1. Co<sub>4</sub>MnSe<sub>8</sub> (F-43m, No. 216): DFT-r2SCAN average on-site IFC (Co) 170 N/m, average on-site IFC (Mn) 153 N/m, average on-site IFC (Se) 135 N/m
2. TiSn<sub>9</sub>O<sub>20</sub> (C2/m, No. 12): DFT-r2SCAN average on-site IFC (Ti) 280 N/m, average on-site IFC (Sn) 418 N/m, average on-site IFC (O) 237 N/m